{"compound": "AlAu", "space_group": "P-3m1", "system": "4 + 4 superlattice", "method": "EAM (force field)", "remark": "doubtful: it relaxed to a cell whose proportions differ from the given one's by over 8%", "mean atomic volume [Å³/atom]": 17.1}